{"compound": "C12H18N4Se2", "space_group": "C2/c, No. 15", "method": "HSE06", "calculated Eg [eV]": 3.93}